Computed values

DFT-r2SCAN run on Rh₃Hf₇ (#123) finished: volume of the unit cell = 189.0 Å³, number of formula units Z = 1, volume per atom = 18.90 Å³
DFT-PBE run on vacancy-ordered double perovskite SnK₂Br₆ (#225) finished: conventional cell volume (Z = 4) = 1287 Å³
EAM (force field) run on Ni₄Fe₃W (#139) finished: unit-cell volume = 185.5 Å³, number of atoms in the cell = 16, volume per atom = 11.60 Å³
DFT-r2SCAN run on half-Heusler SnPdZr (remark: doubtful: the cell isn't fully relaxed) finished: unit cell volume = 257.0 Å³, number of formula units Z = 4, volume per atom = 21.42 Å³
r2SCAN+rVV10 run on MnHfF8 (C2/c) finished: conventional cell volume (40 atoms) = 468.4 Å³, volume per atom = 11.71 Å³
r2SCAN+U run on KV(SO4)2 (C2/m) finished: cell volume V = 331.9 Å³, number of atoms in the cell = 24, volume per atom = 13.83 Å³
DFT-r2SCAN run on cubic antiperovskite Ca3GeO (Pm-3m) finished: unit-cell volume (5 atoms) = 104.1 Å³
DFT-PBEsol run on rock-salt NaF (Fm-3m) finished: cell volume V (8 atoms) = 99.20 Å³, volume per atom = 12.40 Å³